First-principles data

Calculations on Bi2O2S (Pnnm) with HSE06 yield a calculated band gap of 1.58 eV. With r²SCAN+rVV10 shifted to the HSE06 gap, we obtain for monoclinic RbAgZrSeS2 (#11) a calculated onset above band gap of 0.97 eV, an onset of direct absorption at 10 per μm of 2.68 eV, a direct absorption at 589 nm of 1.4 per μm and an efficiency of an ideal solar cell 0.5 μm thick by direct absorption of 15.3 %. Calculations on p-type conduction in trigonal YOF with HSE06+SOC yield a highest power factor over relaxation time (300 K) of 18 ×10¹⁰ W/(m K² s), a highest power factor over relaxation time (600 K) of 32 ×10¹⁰ W/(m K² s) and a highest power factor over relaxation time (900 K) of 36 ×10¹⁰ W/(m K² s). With r2SCAN, we obtain for cubic PdSnGe (#216) an interband ε2 (3 eV) of 13 and an interband ε2 (5 eV) of 7.0. With HSE06, we obtain for Mn_La in non-crystalline La2O3 (avg. over sites) (remark: this method missed its lab check; a learned potential made the glass) a vertical level above valence band (charge -1 to 0) of 0.81 eV and a vertical level below conduction band (charge -1 to 0) of 3.95 eV. Calculations on v_Sb in orthorhombic Mg2GaSbN4 (#31) with DD-RSH-CAM yield a transition level above valence band (0/-1) of 2.88 eV and a transition level below conduction band (0/-1) of 0.34 eV. With r2SCAN, we obtain for Ce2Ni3OsSi4 (P-4m2) a magnetic moment of 0.00 μB per atom. Calculations on monoclinic Bi2ZnSnO6 (#14) with r2SCAN yield a field gradient Vzz (Bi) of -12.0 ×10²¹ V/m², a field gradient's asymmetry (Bi) of 0.77, a quadrupole coupling size (Bi) of 122 MHz, a highest NQR line (Bi) of 19.3 MHz, a field gradient Vzz (Zn) of -2.28 ×10²¹ V/m² and a field gradient's asymmetry (Zn) of 0.73.